According to r2SCAN, MgZn12 (C2/m) has a unit cell volume of 391.6 Å³ and a number of atoms in the cell of 26.
At the r2SCAN level, SrCdSb₂ (#62) shows a volume of the unit cell of 483.5 Å³ and a number of atoms in the cell of 16.
According to r2SCAN, PtNi₂Al₃ (#123) has a cell volume of 75.88 Å³ and a number of formula units Z of 1.
At the HSE06 level, W₅Si₃ (#140) shows a conventional cell volume (32 atoms) of 454.5 Å³.
At the r2SCAN level, CuZn₂GaSe₄ (#160) shows a cell volume V (hexagonal axes) of 544.9 Å³, a number of formula units Z of 3 and a volume per atom of 22.70 Å³.
At the r2SCAN level, ZrNi3Si2 (P6/mmm) shows a unit cell volume (6 atoms) of 77.34 Å³ and a volume per atom of 12.89 Å³.
According to r2SCAN, TiTaCu (#129) has a unit cell volume of 92.82 Å³, a number of atoms in the cell of 6 and a volume per atom of 15.47 Å³.
According to r²SCAN+rVV10, YNi (#63) has a unit-cell volume of 159.0 Å³ and a number of formula units Z of 4.
According to r2SCAN, Ca₄PdAu₂Ag (#166) has a unit cell volume (hexagonal axes) of 559.5 Å³ and a number of atoms in the cell of 24.
At the HSE06+D3 level, (SCl3)(ICl4) (P1) shows a volume of the unit cell of 258.2 Å³ and a number of atoms in the cell of 9.
At the r2SCAN level, KInSb3P (Pnma) shows a cell volume V of 790.8 Å³, a number of atoms in the cell of 24 and a volume per atom of 32.95 Å³.
At the PBEsol level, Ga2SbS4 (I4/m) shows a unit cell volume (14 atoms) of 313.9 Å³.
At the r2SCAN level, HfTi₂N₃ (#71) shows a volume of the conventional unit cell of 123.4 Å³ and a number of atoms in the cell of 12.
According to MACE-MPA-0 (machine-learned potential), HfSi2O6 (C2) has a cell volume (18 atoms) of 295.1 Å³.
At the LDA level, PdAu (Pmma) shows a unit-cell volume of 62.13 Å³ and a number of atoms in the cell of 4.
At the r2SCAN level, Ti₂Ir₃Sn₂ (#160) shows a cell volume V (hexagonal axes) of 364.3 Å³ and a number of formula units Z of 3.